Computed values

[EAM (force field)] Co3NiAl4 (No. 146): unit-cell volume (hexagonal axes) = 337.4 Å³, number of atoms in the cell = 24, volume per atom = 14.06 Å³
[PET-OMAD-S (machine-learned potential)] SrLiP (P63/mmc): unit-cell volume (Z = 2) = 129.1 Å³, volume per atom = 21.52 Å³